{"compound": "LiCsCl₂", "space_group": "C2/c, No. 15", "method": "r2SCAN+rVV10 and r2SCAN", "dimensionless Fröhlich coupling strength for electrons": 3.86, "electron polaron binding energy [meV]": 89, "polaron effective mass m*_p (electron) [m₀]": 1.1, "effective LO phonon energy ħω_LO [meV]": 22}
{"compound": "Th(SO4)(TeO3)", "space_group": "P21/c", "method": "r2SCAN+rVV10 and r2SCAN", "dimensionless Fröhlich coupling strength for electrons": 7.83, "effective LO phonon energy ħω_LO [meV]": 52}